Task: estimate the harmonic phonons (r²SCAN+U, with PBEsol+U's Born charges) result for Al3 Cr1 O6 [R3].
Answer: ratio of upper to lower edge of the lowest phonon band gap (r2SCAN+U, 1 if no gap) 1, zero-point vibrational energy (ZPVE) calculated with r2SCAN+U 89.3 meV atom⁻¹, vibrational entropy at 298 K (r2SCAN+U) 110 J/(mol K) and r2SCAN+U harmonic constant-volume heat capacity at 298 K 162 J/(mol K)

Q: What does GGA-PBEsol give for CdAlAsTe [R3m]?
A: The lowest zone-centre optic mode frequency (negative when imaginary) is 39.16 cm⁻¹, the average linear CTE at room temperature is 4.748 10⁻⁶/K, the thermodynamic Grüneisen parameter γ<sub>th</sub> at room temperature is 0.543, the heat capacity C<sub>p</sub> at room temperature is 93.96 J/(mol K) and the S_298.15 is 150.48 J/(mol K).